Calculated properties

Task: estimate the r²SCAN+rVV10 result for C₁₀H₁₀Br₂Cl₄CuN₂ (C2/c).
Answer: site-resolved magnetic moment (Cu) 0.58 Bohr magnetons

Task: estimate the r²SCAN+rVV10 result for CsIn2PuBr6 (P1).
Answer: site-resolved magnetic moment (Pu) 4.81 Bohr magnetons

Task: estimate the r2SCAN result for V₆Mn₅Ru (Immm).
Answer: site-resolved magnetic moment (Ru) 0.75 Bohr magnetons

Task: estimate the r2SCAN result for Sr6ScRu2O12 (C2/m).
Answer: site-resolved magnetic moment (Ru) 1.31 Bohr magnetons